DFT results

Formula; Symmetry; Method; Remark; Result
selenium (Se); C2221; HSE06 with spin–orbit coupling; -; intrinsic electron or hole concentration at 900 K 1.2e+15 per cm³
Hg2Cd2ZnSe5; I-4m2; HSE06 with spin–orbit coupling; -; "intrinsic electron or hole concentration at 600 K 1.3e+16 per cm³; intrinsic electron or hole concentration at 900 K 2.5e+17 per cm³"
Cu2ZrTe3; C2/m; HSE06 with spin–orbit coupling; -; "intrinsic electron or hole concentration at 300 K 3.5e+17 per cm³; intrinsic electron or hole concentration at 600 K 5.9e+18 per cm³; intrinsic electron or hole concentration at 900 K 2e+19 per cm³"
BiSb7Te12; C2/m; HSE06 hybrid DFT; -; "intrinsic electron or hole concentration at 300 K 1.5e+14 per cm³; intrinsic electron or hole concentration at 600 K 1e+17 per cm³; intrinsic electron or hole concentration at 900 K 1.8e+18 per cm³"
Ba2YGeS5; Cmc21; HSE06 with spin–orbit coupling; -; "intrinsic electron or hole concentration at 300 K 2e+21 per cm³; intrinsic electron or hole concentration at 600 K 2e+21 per cm³; intrinsic electron or hole concentration at 900 K 2.1e+21 per cm³"
ordered Hg0.2Cd0.8O; C2/m; r²SCAN with spin–orbit coupling; The undoped crystal's own electrons and holes change the coefficient by 10 μV/K or more up to 10²¹ per cm³ at 300 K, up to 10²¹ at 600 K and up to 10²¹ at 900 K, and the second set's often at heavier doping and lower temperature too. Those values hang on the overlap, and on giving electrons and holes the same relaxation time. r2SCAN can close a real gap; "intrinsic electron or hole concentration at 300 K 1.1e+20 per cm³; intrinsic electron or hole concentration at 600 K 1.4e+20 per cm³; intrinsic electron or hole concentration at 900 K 1.9e+20 per cm³"
TeSe2; C2; r²SCAN with spin–orbit coupling; The undoped crystal's own electrons and holes change the coefficient by 10 μV/K or more up to 10¹⁹ per cm³ at 900 K, and the second set's often at heavier doping and lower temperature too. Those values hang on the gap, and on giving electrons and holes the same relaxation time. r2SCAN usually makes a gap too narrow. HSE06 gives these bands a gap of 1.05 eV; "intrinsic electron or hole concentration at 600 K 5e+16 per cm³; intrinsic electron or hole concentration at 900 K 1.2e+18 per cm³"
TlPt2Se3; P-3m1; r²SCAN with spin–orbit coupling; The undoped crystal's own electrons and holes change the coefficient by 10 μV/K or more up to 10¹⁸ per cm³ at 600 K and up to 10¹⁹ at 900 K, and the second set's often at heavier doping and lower temperature too. Those values hang on the gap, and on giving electrons and holes the same relaxation time. r2SCAN usually makes a gap too narrow. HSE06 gives these bands a gap of 0.92 eV; "intrinsic electron or hole concentration at 600 K 1.8e+17 per cm³; intrinsic electron or hole concentration at 900 K 3.8e+18 per cm³"
YAsSe; Pnma; HSE06 with spin–orbit coupling; -; "intrinsic electron or hole concentration at 300 K 1.1e+18 per cm³; intrinsic electron or hole concentration at 600 K 7.1e+18 per cm³; intrinsic electron or hole concentration at 900 K 1.8e+19 per cm³"
Ag2HgSnSeS3; Cm; HSE06 with spin–orbit coupling; -; "intrinsic electron or hole concentration at 600 K 6.5e+15 per cm³; intrinsic electron or hole concentration at 900 K 2.1e+17 per cm³"
BaYAgSe3; Cmcm; HSE06 with spin–orbit coupling; -; intrinsic electron or hole concentration at 900 K 2.6e+14 per cm³
stannite-type Cu2CdSnTe4; -; HSE06 with spin–orbit coupling; -; "intrinsic electron or hole concentration at 300 K 3.5e+14 per cm³; intrinsic electron or hole concentration at 600 K 1.7e+17 per cm³; intrinsic electron or hole concentration at 900 K 1.8e+18 per cm³"
half-Heusler ErAuSn; -; r²SCAN with spin–orbit coupling; The undoped crystal's own electrons and holes change the coefficient by 10 μV/K or more up to 10²⁰ per cm³ at 300 K, up to 10²⁰ at 600 K and up to 10²⁰ at 900 K, and the second set's often at heavier doping and lower temperature too. Those values, of which some even have their sign reversed, hang on the overlap, and on giving electrons and holes the same relaxation time. r2SCAN can close a real gap. In the DFT code and without spin-orbit coupling, HSE06 gives these bands a gap of 0.20 eV; "intrinsic electron or hole concentration at 300 K 3.9e+19 per cm³; intrinsic electron or hole concentration at 600 K 7.4e+19 per cm³; intrinsic electron or hole concentration at 900 K 1.2e+20 per cm³"
La2AgGaS5; Cmc21; r²SCAN with spin–orbit coupling; The undoped crystal's own electrons and holes change the coefficient by 10 μV/K or more up to 10¹⁸ per cm³ at 900 K, and the second set's often at heavier doping and lower temperature too. Those values hang on the gap, and on giving electrons and holes the same relaxation time. r2SCAN usually makes a gap too narrow. HSE06 gives these bands a gap of 2.11 eV; intrinsic electron or hole concentration at 900 K 4.7e+16 per cm³
NaTa3N5; Cmcm; r²SCAN with spin–orbit coupling; The undoped crystal's own electrons and holes change the coefficient by 10 μV/K or more up to 10²¹ per cm³ at 300 K, up to 10²¹ at 600 K and up to 10²¹ at 900 K, and the second set's often at heavier doping and lower temperature too. Those values hang on the overlap, and on giving electrons and holes the same relaxation time. r2SCAN can close a real gap. HSE06 gives these bands no gap; "intrinsic electron or hole concentration at 300 K 2.6e+21 per cm³; intrinsic electron or hole concentration at 600 K 2.8e+21 per cm³; intrinsic electron or hole concentration at 900 K 2.9e+21 per cm³"
BaAgP; P63/mmc; r²SCAN with spin–orbit coupling; The undoped crystal's own electrons and holes change the coefficient by 10 μV/K or more up to 10¹⁸ per cm³ at 600 K and up to 10¹⁹ at 900 K, and the second set's often at heavier doping and lower temperature too. Those values hang on the gap, and on giving electrons and holes the same relaxation time. r2SCAN usually makes a gap too narrow. HSE06 gives these bands a gap of 0.74 eV; "intrinsic electron or hole concentration at 300 K 5.7e+15 per cm³; intrinsic electron or hole concentration at 600 K 9.2e+17 per cm³; intrinsic electron or hole concentration at 900 K 7.2e+18 per cm³"
Ba3In2O6; I4/mmm; r²SCAN with spin–orbit coupling; -; intrinsic electron or hole concentration at 900 K 2.1e+16 per cm³
InSiS3; C2/m; r²SCAN with spin–orbit coupling; -; intrinsic electron or hole concentration at 900 K 3.7e+15 per cm³
Y3CuGeSe7; P63; HSE06 with spin–orbit coupling; -; intrinsic electron or hole concentration at 900 K 5e+14 per cm³
Ag2BeSnS4; I-4; r²SCAN with spin–orbit coupling; -; intrinsic electron or hole concentration at 900 K 1.7e+16 per cm³
Sr2RhTaO6; I4/m; r²SCAN with spin–orbit coupling; The undoped crystal's own electrons and holes change the coefficient by 10 μV/K or more up to 10¹⁸ per cm³ at 900 K, and the second set's often at heavier doping and lower temperature too. Those values hang on the gap, and on giving electrons and holes the same relaxation time. r2SCAN usually makes a gap too narrow. HSE06 gives these bands a gap of 2.99 eV; intrinsic electron or hole concentration at 900 K 4.3e+16 per cm³
Be2Sn2As3P; C2; r²SCAN with spin–orbit coupling; The undoped crystal's own electrons and holes change the coefficient by 10 μV/K or more up to 10¹⁸ per cm³ at 900 K, and the second set's often at heavier doping and lower temperature too. Those values hang on the gap, and on giving electrons and holes the same relaxation time. r2SCAN usually makes a gap too narrow. HSE06 gives these bands a gap of 1.26 eV; "intrinsic electron or hole concentration at 600 K 4.9e+15 per cm³; intrinsic electron or hole concentration at 900 K 2.1e+17 per cm³"
InSbTe3; P21/m; HSE06 with spin–orbit coupling; -; "intrinsic electron or hole concentration at 300 K 3.6e+19 per cm³; intrinsic electron or hole concentration at 600 K 6e+19 per cm³; intrinsic electron or hole concentration at 900 K 1e+20 per cm³"
SrYAgTe2S; Cmcm; HSE06 with spin–orbit coupling; -; intrinsic electron or hole concentration at 900 K 9.2e+15 per cm³
CaMgSn; Pnma; r²SCAN with spin–orbit coupling; The undoped crystal's own electrons and holes change the coefficient by 10 μV/K or more up to 10²⁰ per cm³ at 300 K, up to 10²⁰ at 600 K and up to 10²⁰ at 900 K, and the second set's often at heavier doping and lower temperature too. Those values, of which some even have their sign reversed, hang on the overlap, and on giving electrons and holes the same relaxation time. r2SCAN can close a real gap. HSE06 gives these bands no gap; "intrinsic electron or hole concentration at 300 K 4.9e+19 per cm³; intrinsic electron or hole concentration at 600 K 8.1e+19 per cm³; intrinsic electron or hole concentration at 900 K 1.3e+20 per cm³"
HgBeSe2; I-42d; HSE06 with spin–orbit coupling; -; intrinsic electron or hole concentration at 900 K 4.4e+14 per cm³
Zr2TiNi2Pd2As4; Pm; HSE06 with spin–orbit coupling; -; "intrinsic electron or hole concentration at 300 K 1.9e+20 per cm³; intrinsic electron or hole concentration at 600 K 2.6e+20 per cm³; intrinsic electron or hole concentration at 900 K 3.8e+20 per cm³"
Th2Re2Si2C; C2/m; HSE06 with spin–orbit coupling; -; "intrinsic electron or hole concentration at 300 K 2.8e+20 per cm³; intrinsic electron or hole concentration at 600 K 3.6e+20 per cm³; intrinsic electron or hole concentration at 900 K 4.9e+20 per cm³"
AgNb(PO4)2; C2/m; r²SCAN with spin–orbit coupling; The holes are so heavy that they may hop rather than move in bands, which the calculation assumes; intrinsic electron or hole concentration at 900 K 1.3e+16 per cm³
2H-WTe2; P63/mmc; r²SCAN with spin–orbit coupling; The undoped crystal's own electrons and holes change the coefficient by 10 μV/K or more up to 10¹⁹ per cm³ at 900 K, and the second set's often at heavier doping and lower temperature too. Those values hang on the gap, and on giving electrons and holes the same relaxation time. r2SCAN usually makes a gap too narrow. HSE06 gives these bands a gap of 0.98 eV; "intrinsic electron or hole concentration at 600 K 6.4e+16 per cm³; intrinsic electron or hole concentration at 900 K 1.7e+18 per cm³"
TaRuAs; F-43m; r²SCAN with spin–orbit coupling; The undoped crystal's own electrons and holes change the coefficient by 10 μV/K or more up to 10¹⁹ per cm³ at 900 K, and the second set's often at heavier doping and lower temperature too. Those values hang on the gap, and on giving electrons and holes the same relaxation time. r2SCAN usually makes a gap too narrow. HSE06 gives these bands a gap of 1.32 eV; "intrinsic electron or hole concentration at 600 K 2.4e+16 per cm³; intrinsic electron or hole concentration at 900 K 8.3e+17 per cm³"
molybdenum disulfide (MoS2); P63/mmc; r²SCAN with spin–orbit coupling; -; intrinsic electron or hole concentration at 900 K 6.4e+16 per cm³